First-principles data

crystal, space group, theory, remark, result
monoclinic CaP2, No. 14, HSE06 + spin-orbit coupling, -, "thermoelectric power of the undoped crystal along its lowest-resistivity direction at 900 K 126 uV/K; undoped Seebeck coefficient along the second-best conducting direction at 900 K 144 uV/K; Seebeck coeff. (intrinsic, 3rd most conductive direction, 900 K) -378 uV/K"
trigonal ordered Cd0.5Zn0.5Se0.5S0.5, No. 156, r2SCAN + spin-orbit coupling, "The undoped crystal's own electrons and holes change the coefficient by 10 μV/K or more up to 10¹⁸ per cm³ at 900 K, and the second set's often at heavier doping and lower temperature too. Those values hang on the gap, and on giving electrons and holes the same relaxation time. r2SCAN usually makes a gap too narrow. HSE06 gives these bands a gap of 1.53 eV", undoped Seebeck coefficient at 600 K -621 uV/K; undoped Seebeck coefficient at 900 K -435 uV/K